Simulation summary

| compound | space group | case | method | remark | result |
|---|---|---|---|---|---|
| LiAgMnCl6 | P-31c | - | r2SCAN+U | - | Ag local moment -0.15 Bohr magnetons; Mn local moment 3.44 Bohr magnetons; Cl local moment -0.08 Bohr magnetons |
| CaMgBi | I4/mmm | - | HSE12+SOC | - | calculated VBM–CBM gap 0.00 eV |
| Pd3Pt4Ge | I4/mmm | - | DFT-r2SCAN | - | germanium 4p occupation number per atom 2.6; centroid of the occupied Ge 4p PDOS (EF = 0) -5.24 eV |
| ordered InAs0.875P0.125 | F-43m | conduction electrons | r2SCAN with spin–orbit coupling | The undoped crystal's own electrons and holes change the coefficient by 10 μV/K or more up to 10¹⁸ per cm³ at 600 K and up to 10¹⁸ at 900 K, and the second set's often at heavier doping and lower temperature too. Those values hang on the gap, and on giving electrons and holes the same relaxation time. r2SCAN usually makes a gap too narrow. HSE06 gives these bands a gap of 0.47 eV | peak thermoelectric power factor per relaxation time at 600 K for a thermopower magnitude of 100 μV/K or more 1.5 ×10¹⁰ W/(m K² s); peak thermoelectric power factor per relaxation time at 900 K for a thermopower magnitude of 100 μV/K or more 3.0 ×10¹⁰ W/(m K² s) |
| Bi2Sn3Se6 | R-3m | - | optB86b-vdW | - | magnetic moment 0.00 μ_B/atom |
| ScIrPdGa | I-4m2 | - | DFT-r2SCAN | - | gallium 4s occupation number per atom 1.2; centroid of the occupied Ga 4s PDOS (EF = 0) -7.28 eV; gallium 4p occupation number per atom 2.4; centroid of the occupied Ga 4p PDOS (EF = 0) -3.79 eV |
| RhLiZnGa | Pm | uniaxial strain ∥ [001]: +2.25%, transverse dimensions constant | MVS | - | average DOS within approximately ±0.2 eV of the Fermi level 0.273 states/eV per atom |
| Ba4Co | Pm-3m | - | DFT-r2SCAN | - | average DOS within approximately ±0.2 eV of the Fermi level 1.357 states/eV per atom; shear modulus (VRH average) 7.74 GPa; Young's modulus (Voigt–Reuss–Hill average) 18.66 GPa; elastic stiffness constant C11 18.58 GPa; elastic stiffness constant C12 6.58 GPa; elastic stiffness constant C44 9.17 GPa |
| Se11S | C2 | - | r2SCAN's bands fitted to HSE06's (with spin-orbit coupling) | - | bandgap of the input band structure (HSE06 with SOC) 1.64 eV |
| BaZrIr(100) surface | P4/nmm | 7.0-Å-thick slab | r2SCAN+SOC | - | average DOS within approximately ±0.2 eV of the Fermi level 1.380 states/eV per atom |
| CuGaTeS | Cc | V_Te, at the chemical potential limit most favorable to the defect | r2SCAN with HSE06 band edges | further charges may be stable | defect formation energy at the valence band maximum (q = +2) 1.32 eV; defect formation energy at the valence band maximum (q = +1) 2.17 eV; defect formation energy at the valence band maximum (q = 0) 1.81 eV; defect formation energy at the valence band maximum (q = -1) 3.02 eV; defect formation energy at the valence band maximum (q = -2) 4.06 eV; defect formation energy at the valence band maximum (q = -3) 6.24 eV |
| Ba6Ge2NF | P21/c | - | r2SCAN+rVV10 | - | mean atomic volume 31.6 Å³ per atom |
| NbOTe4Cl4 | P-1 | - | r2SCAN+rVV10 | - | me* at 3° from a 0.26 m0; effective electron mass along a direction 10° from [010] 1.6 m0; electron effective mass along a direction 7° from the reciprocal axis c* 14 m0 |
| Heusler Ru2MnGa | Fm-3m | - | optB86b-vdW | - | E_f -0.24 eV/atom |
| In4AsP3 | Amm2 | Se on P's site, site 4d at 0 0.25 0.62 | r2SCAN+rVV10 with HSE06 band edges | - | trap level Et − Ev (0/+) 1.09 eV; trap depth Ec − Et (0/+) 0.01 eV |
| Zr78P22 glass | - | - | DFT-r2SCAN | a learned potential made the glass | Kubo–Greenwood ρdc at room temperature 191 μΩ-cm |